Al4PdSi (R-3m) was studied in PET-OMat-S (machine-learned potential), where its volume of the unit cell (hexagonal axes, Z = 3) equals 320.6 Å³ and its volume per atom equals 17.81 Å³.
Within DFT-PBEsol, pyrite-type PtP2 (Pa-3) is found to have a unit cell volume (12 atoms) of 184.7 Å³.
AlCe5 (P6/mmm) was studied in DFT-r2SCAN, where its conventional cell volume (Z = 1) equals 156.5 Å³.
Ni8Mn8Nb6Si7 (Fm-3m) was studied in DFT-PBE, where its cell volume V equals 1457 Å³, its number of atoms in the cell equals 116 and its volume per atom equals 12.56 Å³.
Within HSE06+D3, KC2N3 (Cmcm) is found to have a unit cell volume of 309.4 Å³, a number of atoms in the cell of 24 and a volume per atom of 12.89 Å³.
CuLa2Sb4 (P-4m2) was studied in r²SCAN+rVV10, where its cell volume V (7 atoms) equals 193.1 Å³ and its volume per atom equals 27.59 Å³.
Within HSEsol, InZnPdZr (Imm2) is found to have a unit cell volume (8 atoms) of 138.4 Å³.
Within r²SCAN+rVV10, Sb4Se3 (R-3m) is found to have a unit cell volume (hexagonal axes, Z = 3) of 597.0 Å³ and a volume per atom of 28.43 Å³.
MnCo5 (P-62m) was studied in DFT-PBEsol (remark: doubtful), where its unit cell volume equals 61.26 Å³, its number of formula units Z equals 1 and its volume per atom equals 10.21 Å³.
Within DFT-r2SCAN, NaIrSi3 (I4mm) is found to have a unit-cell volume of 166.4 Å³ and a number of formula units Z of 2.
Within WC, SrGeSSe (P4/mmm) is found to have a unit cell volume of 99.35 Å³, a number of atoms in the cell of 4 and a volume per atom of 24.84 Å³.
Within DFT-HSE06, ZrNbSb (I4/mmm) is found to have a volume of the conventional unit cell of 250.2 Å³ and a number of atoms in the cell of 12.